{"formula": "Ti2NiAu", "sg": "P4mm", "case": "+1.2% biaxial strain in the (100) plane", "xc": "MACE-MPA-0 (machine-learned potential)", "remark": "without LO-TO splitting", "highest-frequency Γ mode without LO–TO splitting [cm⁻¹]": 282}
{"formula": "Cu2MnSnTe4", "sg": "No. 121", "xc": "r²SCAN+rVV10", "remark": "without LO-TO splitting", "highest-frequency Γ mode without LO–TO splitting [cm⁻¹]": 208}
{"formula": "Hf2CGe", "sg": "No. 160", "xc": "DFT (PBEsol)", "remark": "without LO-TO splitting", "highest-frequency Γ mode without LO–TO splitting [cm⁻¹]": 604}
{"formula": "TiNbPd4", "sg": "No. 12", "xc": "MACE-MPA-0 (machine-learned potential)", "remark": "without LO-TO splitting", "highest-frequency Γ mode without LO–TO splitting [cm⁻¹]": 226}
{"formula": "ordered SnS0.5Se0.5", "sg": "No. 141", "case": "under an applied pressure of 2 GPa", "xc": "PET-MAD-S 1.6 (machine-learned potential)", "remark": "without LO-TO splitting", "highest-frequency Γ mode without LO–TO splitting [cm⁻¹]": 174}
{"formula": "BaInAsO", "sg": "No. 26", "xc": "r²SCAN+rVV10", "remark": "without LO-TO splitting", "highest-frequency Γ mode without LO–TO splitting [cm⁻¹]": 476}
{"formula": "KTiO3", "sg": "No. 12", "xc": "HSEsol+SOC", "remark": "without LO-TO splitting", "highest-frequency Γ mode without LO–TO splitting [cm⁻¹]": 1008}
{"formula": "PtPd2", "sg": "Cmcm", "case": "-4.5% uniaxial strain along [001], other dimensions held", "xc": "PET-OMat-S (machine-learned potential)", "remark": "without LO-TO splitting", "highest-frequency Γ mode without LO–TO splitting [cm⁻¹]": 233}